DFT results

[r²SCAN] Li3Tb2YS6 (space group C2/m): density of states effective mass for electrons = 1.2 m_0, CB effective density of states at room temperature = 3.3e+19 cm⁻³, energy distance from the lowest conduction band to the next = 0.62 eV, hole effective mass mp* = 0.96 m_0, effective hole mass for density of states calculations = 2.7 m_0, VB effective density of states at room temperature = 1.1e+20 cm⁻³
[r²SCAN] tetragonal Zn₂Tl₂KF₇ (space group #139): density of states effective mass for electrons = 3.2 m_0, CB effective density of states at room temperature = 1.4e+20 cm⁻³, energy distance from the lowest conduction band to the next = 0.00 eV, hole effective mass mp* = 2.0 m_0, effective hole mass for density of states calculations = 4.9 m_0, VB effective density of states at room temperature = 2.7e+20 cm⁻³
[r2SCAN+rVV10] monoclinic PaSr₂Cs₃Se₆ (space group #12): density of states effective mass for electrons = 22 m_0, CB effective density of states at room temperature = 2.6e+21 cm⁻³, energy distance from the lowest conduction band to the next = 0.16 eV, hole effective mass mp* = 2.8 m_0, effective hole mass for density of states calculations = 5.3 m_0, VB effective density of states at room temperature = 3e+20 cm⁻³
[r2SCAN+U] rhombohedral CoCdLa₂O₆ (space group #148): density of states effective mass for electrons = 4.4 m_0, CB effective density of states at room temperature = 2.3e+20 cm⁻³, energy difference from the first conduction band to the next with the same spin = 0.14 eV, hole effective mass mp* = 3.5 m_0, effective hole mass for density of states calculations = 11 m_0, VB effective density of states at room temperature = 9.4e+20 cm⁻³
[r2SCAN+rVV10] monoclinic IrTlNa₂Cl₈ (space group #10): density of states effective mass for electrons = 3.4 m_0, CB effective density of states at room temperature = 1.6e+20 cm⁻³, energy distance from the lowest conduction band to the next = 1.09 eV, hole effective mass mp* = 4.6 m_0, effective hole mass for density of states calculations = 7.3 m_0, VB effective density of states at room temperature = 4.9e+20 cm⁻³
[r²SCAN] orthorhombic WY₂Ba₃O₉ (space group #71): density of states effective mass for electrons = 3.3 m_0, CB effective density of states at room temperature = 1.5e+20 cm⁻³, energy distance from the lowest conduction band to the next = 0.05 eV, hole effective mass mp* = 0.82 m_0, effective hole mass for density of states calculations = 5.6 m_0, VB effective density of states at room temperature = 3.3e+20 cm⁻³
[r2SCAN+U] monoclinic Mn₅Co₃O₁₆ (space group #8): density of states effective mass for electrons = 4.5 m_0, CB effective density of states at room temperature = 2.4e+20 cm⁻³, energy difference from the first conduction band to the next with the same spin = 0.28 eV, absolute energy difference between the majority- and minority-spin conduction band edges = 0.05 eV, hole effective mass mp* = 6.2 m_0, effective hole mass for density of states calculations = 3.4 m_0
[r2SCAN+rVV10] trigonal TeSe₂ (space group #164): density of states effective mass for electrons = 0.086 m_0, CB effective density of states at room temperature = 6.4e+17 cm⁻³, energy distance from the lowest conduction band to the next = 0.77 eV, hole effective mass mp* = 0.34 m_0, effective hole mass for density of states calculations = 1.3 m_0, VB effective density of states at room temperature = 3.5e+19 cm⁻³
[r2SCAN+rVV10] tetragonal CdCaTl₂Cl₆ (space group #99): density of states effective mass for electrons = 0.53 m_0, CB effective density of states at room temperature = 9.6e+18 cm⁻³, energy distance from the lowest conduction band to the next = 1.45 eV, hole effective mass mp* = 3.1 m_0, effective hole mass for density of states calculations = 9.4 m_0, VB effective density of states at room temperature = 7.2e+20 cm⁻³
[r²SCAN] trigonal UPdSrO₆ (space group #163): density of states effective mass for electrons = 18 m_0, CB effective density of states at room temperature = 1.9e+21 cm⁻³, energy distance from the lowest conduction band to the next = 0.00 eV, hole effective mass mp* = 2.1 m_0, effective hole mass for density of states calculations = 3.3 m_0, VB effective density of states at room temperature = 1.5e+20 cm⁻³
[r²SCAN] rhombohedral MoU₃Na₄N₈ (space group #166): density of states effective mass for electrons = 5.5 m_0, CB effective density of states at room temperature = 3.2e+20 cm⁻³, energy difference from the first conduction band to the next with the same spin = 0.02 eV, hole effective mass mp* = 17 m_0, effective hole mass for density of states calculations = 11 m_0, VB effective density of states at room temperature = 8.6e+20 cm⁻³
[r2SCAN+rVV10] monoclinic C₈H₅F (space group #14): density of states effective mass for electrons = 4.4 m_0, CB effective density of states at room temperature = 2.3e+20 cm⁻³, energy distance from the lowest conduction band to the next = 0.00 eV, hole effective mass mp* = 5.7 m_0, effective hole mass for density of states calculations = 4.8 m_0, VB effective density of states at room temperature = 2.6e+20 cm⁻³
[r2SCAN+rVV10] Tl2MgNpS4 (space group P2/m): density of states effective mass for electrons = 4.9 m_0, CB effective density of states at room temperature = 2.7e+20 cm⁻³, energy difference from the first conduction band to the next with the same spin = 0.00 eV, hole effective mass mp* = 0.76 m_0, effective hole mass for density of states calculations = 1.0 m_0, VB effective density of states at room temperature = 2.7e+19 cm⁻³
[r²SCAN] monoclinic Li₆NdB₃O₉ (space group #14): density of states effective mass for electrons = 0.74 m_0, CB effective density of states at room temperature = 1.6e+19 cm⁻³, energy distance from the lowest conduction band to the next = 0.06 eV, hole effective mass mp* = 2.3 m_0, effective hole mass for density of states calculations = 2.5 m_0, VB effective density of states at room temperature = 9.8e+19 cm⁻³
[r2SCAN+U] K2Cr3Cl2F6 (space group P21/c): density of states effective mass for electrons = 7.3 m_0, CB effective density of states at room temperature = 5e+20 cm⁻³, energy difference from the first conduction band to the next with the same spin = 0.00 eV, effective hole mass for density of states calculations = 19 m_0, VB effective density of states at room temperature = 2.2e+21 cm⁻³, energy separation to the next valence band of the same spin = 0.00 eV
[r²SCAN] cubic SnNiLaLi (space group #216): density of states effective mass for electrons = 3.3 m_0, CB effective density of states at room temperature = 1.5e+20 cm⁻³, energy distance from the lowest conduction band to the next = 1.51 eV, hole effective mass mp* = 0.40 m_0, effective hole mass for density of states calculations = 2.4 m_0, VB effective density of states at room temperature = 9.1e+19 cm⁻³